Sn₄As₃Se (space group Cmmm) by r2SCAN+rVV10 => occupied As 4p band centre relative to EF -3.34 eV, number of 4p electrons per selenium atom in filled states 4.4, occupied Se 4p band centre relative to EF -3.70 eV
Y₄Sb₂PTe (space group P2/m) by r2SCAN+rVV10 => occupied P 3p band centre relative to EF -3.11 eV, number of 5s electrons per tellurium atom in filled states 1.6, occupied Te 5s band centre relative to EF -12.72 eV, number of 5p electrons per tellurium atom in filled states 4.5, occupied Te 5p band centre relative to EF -4.38 eV
KPuTeCl₂ (space group Cmcm) by r2SCAN+rVV10 => occupied Te 5s band centre relative to EF -10.87 eV, number of 5p electrons per tellurium atom in filled states 4.4, occupied Te 5p band centre relative to EF -2.38 eV, number of 3p electrons per chlorine atom in filled states 5.5, occupied Cl 3p band centre relative to EF -3.89 eV
K₂Cu₄Am₄S₉ (potassium copper americium sulfide) (space group C2/m) by DFT (r2SCAN) => occupied Am 5f band centre relative to EF -0.75 eV, number of 3p electrons per sulfur atom in filled states 4.7, occupied S 3p band centre relative to EF -3.32 eV
Bi8Te9 (space group R-3m) by r2SCAN+rVV10 => occupied Te 5p band centre relative to EF -2.94 eV
La3GeS2 (space group P-3m1) by r2SCAN+rVV10 => occupied Ge 4p band centre relative to EF -1.05 eV, number of 3p electrons per sulfur atom in filled states 4.6, occupied S 3p band centre relative to EF -4.35 eV
CaEuAu2Bi2 (space group P3m1) by r2SCAN+rVV10 => occupied Bi 6s band centre relative to EF -11.83 eV, number of 6p electrons per bismuth atom in filled states 3.9, occupied Bi 6p band centre relative to EF -3.31 eV
Mg-In-Bi compound MgIn₄Bi₂ (space group Cmmm) by r2SCAN+rVV10 => occupied Bi 6p band centre relative to EF -2.59 eV
Bi₃Te₄ (bismuth telluride) (space group C2/m) by r2SCAN+rVV10 => occupied Te 5p band centre relative to EF -3.04 eV
LaBiSe (lanthanum bismuth selenide) (space group P4/nmm) by r2SCAN+rVV10 => occupied Bi 6p band centre relative to EF -2.47 eV, number of 4p electrons per selenium atom in filled states 4.6, occupied Se 4p band centre relative to EF -2.91 eV
Ag₃Sn₂GeTe₆ (space group C2/m) by r2SCAN+rVV10 => occupied Ge 4s band centre relative to EF -7.52 eV, number of 4p electrons per germanium atom in filled states 2.2, number of 5s electrons per tellurium atom in filled states 1.8, occupied Te 5s band centre relative to EF -11.28 eV, number of 5p electrons per tellurium atom in filled states 4.4, occupied Te 5p band centre relative to EF -2.84 eV
La₄BiSbTe₂ (space group P2/m) by r2SCAN+rVV10 => occupied Te 5s band centre relative to EF -12.12 eV, number of 5p electrons per tellurium atom in filled states 4.4, occupied Te 5p band centre relative to EF -3.90 eV
Hf5In2C3 (space group R-3m) by DFT (r2SCAN) => occupied C 2p band centre relative to EF -3.50 eV
PdSbTe₄ (space group P2/m) by r2SCAN+rVV10 => occupied Te 5s band centre relative to EF -11.53 eV, number of 5p electrons per tellurium atom in filled states 4.1, occupied Te 5p band centre relative to EF -3.22 eV
TlMo₆Se₈ (thallium molybdenum selenide) (space group R3̄) by DFT (r2SCAN) => occupied Se 4p band centre relative to EF -3.19 eV
KCeInSe3 (space group P21/m) by r2SCAN+rVV10 => occupied In 5s band centre relative to EF -5.11 eV, number of 5p electrons per indium atom in filled states 1.7, number of 4p electrons per selenium atom in filled states 4.6, occupied Se 4p band centre relative to EF -2.45 eV